compound	space group	theory	volume of the unit cell (Z = 1) [Å³]
WTiS2Te2	P-6m2	LDA	122.4